Calculated properties

Compound  Space group  System  Theory  Remark  Result
amorphous Sb60Se20Te20  -  -  r²SCAN+rVV10  a learned potential made the glass  mass density (ρ) 5.842 g/cm3; E-modulus 23.847 GPa; average atomic coordination 2.733; mean bond length ⟨d⟩ 2.826 Å; per-atom formation energy -0.009 eV per atom
ScHBr2  P63/mmc  -  r²SCAN  -  calculated density 4.22 g/cm3; decomposition energy ΔEd (compound minus competing phases) 5 meV atom⁻¹; atomization energy per atom 3.77 eV per atom
SrCoSb2S5  P21/c  -  r²SCAN  -  calculated density 4.12 g/cm3; decomposition energy ΔEd (compound minus competing phases) 50 meV atom⁻¹; atomization energy per atom 3.74 eV per atom
Y6Rh2Al5SnGe4  Amm2  -  r²SCAN  -  calculated density 5.917 g/cm3; nearest-neighbor distance averaged over all atoms 2.746 Å; cell parameter a 8.484 Å; lattice parameter b 12.03 Å; c 7.058 Å; average distance from the Sn site to its 12 nearest neighbors 3.057 Å
PdHf4As2Te4  P2/m  -  r²SCAN  -  calculated density 9.36 g/cm3; decomposition energy ΔEd (compound minus competing phases) 85 meV atom⁻¹; atomization energy per atom 4.96 eV per atom; density of states at the Fermi level 0.39 per eV per atom
Nb4CS4  I4/mcm  non-spin-polarized  r²SCAN  -  calculated density 3.58 g/cm3; atomization energy per atom 5.85 eV per atom; density of states at the Fermi level 0.339 per eV per atom
Ta13W3  Pm-3m  -  r²SCAN  -  calculated density 17.17 g/cm3; decomposition energy ΔEd (compound minus competing phases) 21 meV atom⁻¹; atomization energy per atom 7.99 eV per atom; density of states at the Fermi level 1.04 per eV per atom
amorphous Ge6Sb6Te88 (at.%)  -  -  r²SCAN+rVV10  a learned potential made the glass  mass density (ρ) 5.74 g/cm3
amorphous SiO2–MgO–GeO2 (57 mol% SiO2, 37 mol% MgO, 6 mol% GeO2)  -  -  r²SCAN+rVV10  a learned potential made the glass  mass density (ρ) 2.762 g/cm3; E-modulus 81.295 GPa; mean cationic coordination number ⟨CN⟩ 4.242; mean bond length ⟨d⟩ 1.794 Å; per-atom formation energy -2.876 eV per atom
Hf3Nb2Ga3  P63/mcm  -  r²SCAN  -  calculated density 10.52 g/cm3; decomposition energy ΔEd (compound minus competing phases) -60 meV atom⁻¹; atomization energy per atom 5.59 eV per atom; density of states at the Fermi level 0.36 per eV per atom
Hf4GaC2N  R-3m  non-spin-polarized  r²SCAN  -  calculated density 12.19 g/cm3; density of states at the Fermi level 0.221 per eV per atom
amorphous Hf78La22 oxynitride with 44% N  -  -  r²SCAN+rVV10  a learned potential made the glass  mass density (ρ) 8.89 g/cm3
Sc2ZrC2  R-3m  -  r²SCAN  elastically unstable  calculated density 4.19 g/cm3
Cu2RuO5  Cmmm  -  r²SCAN  -  calculated density 5.44 g/cm3; decomposition energy ΔEd (compound minus competing phases) 64 meV atom⁻¹; atomization energy per atom 4.33 eV per atom; density of states at the Fermi level 0.14 per eV per atom
CaTbPt6  P4/mmm  -  r²SCAN  -  calculated density 16.70 g/cm3; decomposition energy ΔEd (compound minus competing phases) 97 meV atom⁻¹; density of states at the Fermi level 0.89 per eV per atom
KTlPb  Imma  -  r²SCAN  -  calculated density 7.24 g/cm3; decomposition energy ΔEd (compound minus competing phases) 66 meV atom⁻¹; atomization energy per atom 2.10 eV per atom; density of states at the Fermi level 0.48 per eV per atom
LiGe3SbTe5  R3m  -  r²SCAN  -  calculated density 5.82 g/cm3; decomposition energy ΔEd (compound minus competing phases) 50 meV atom⁻¹; atomization energy per atom 2.92 eV per atom
Sc12AgIn3  P4/mmm  -  r²SCAN  -  calculated density 4.51 g/cm3
amorphous HfO2–La2O3 (77.3 mol% HfO2, 22.7 mol% La2O3)  -  -  r²SCAN+rVV10  a learned potential made the glass  mass density (ρ) 8.14 g/cm3
Sc5Cu2Ga5  C2/m  -  r²SCAN  -  calculated density 5.45 g/cm3
InSn  I41md  -  r²SCAN  -  calculated density 7.05 g/cm3; decomposition energy ΔEd (compound minus competing phases) 105 meV atom⁻¹; atomization energy per atom 2.72 eV per atom; density of states at the Fermi level 0.42 per eV per atom
NiRh5Se8  F-43m  -  r²SCAN  elastically unstable  calculated density 7.46 g/cm3
Sr4La12Ni16Sn29Sb3  Cmm2  -  r²SCAN  -  calculated density 7.39 g/cm3; decomposition energy ΔEd (compound minus competing phases) 21 meV atom⁻¹; density of states at the Fermi level 0.42 per eV per atom
NbCd2  P6/mmm  -  r²SCAN  -  calculated density 9.034 g/cm3; nearest-neighbor distance averaged over all atoms 2.826 Å; cell parameter a 4.709 Å; c 3.042 Å; average distance from the Cd site to its 11 nearest neighbors 2.994 Å
Ni2AlB2  Cmmm  -  r²SCAN  -  calculated density 6.03 g/cm3; decomposition energy ΔEd (compound minus competing phases) 140 meV atom⁻¹; atomization energy per atom 5.29 eV per atom; density of states at the Fermi level 0.22 per eV per atom
K3Li2Ba3Al4O2(BO3)6F  P-62c  -  r²SCAN  -  calculated density 3.20 g/cm3
Ti2GeWN6  P21/c  -  r²SCAN  -  calculated density 5.97 g/cm3; atomization energy per atom 5.97 eV per atom; density of states at the Fermi level 0.12 per eV per atom
GdNi3  R-3m  -  r²SCAN  -  calculated density 9.70 g/cm3; decomposition energy ΔEd (compound minus competing phases) -4 meV atom⁻¹; atomization energy per atom 4.82 eV per atom; density of states at the Fermi level 0.73 per eV per atom
BaLaMgF7  P-1  no spin  r²SCAN+U  -  calculated density 4.92 g/cm3
Sr5Bi2O2  P4/mmm  -  r²SCAN+rVV10  -  calculated density 5.75 g/cm3; decomposition energy ΔEd (compound minus competing phases) 61 meV atom⁻¹; atomization energy per atom 4.25 eV per atom
Nb3Ga2  P4/mbm  -  r²SCAN+rVV10  -  calculated density 8.36 g/cm3; decomposition energy ΔEd (compound minus competing phases) -35 meV atom⁻¹; atomization energy per atom 5.74 eV per atom; density of states at the Fermi level 0.36 per eV per atom
MoFeSi  Cmcm  -  r²SCAN+rVV10  -  calculated density 8.10 g/cm3; decomposition energy ΔEd (compound minus competing phases) -18 meV atom⁻¹; atomization energy per atom 5.60 eV per atom; density of states at the Fermi level 0.48 per eV per atom